Computed values

According to r²SCAN+D4, Li2IBr (R-3m) has a formation energy per atom of -1.54 eV/atom.
According to r²SCAN+U, thallium copper titanium fluoride (TlCuTiF7) (P-1) has a magnetic moment per atom of 0.00 μB per atom.